compound; space group; system; functional; Eu IS vs. EuF₃ [mm/s]
Eu6PoO12; R-3; 151Eu Mössbauer spectrum; DFT-r2SCAN; 1.2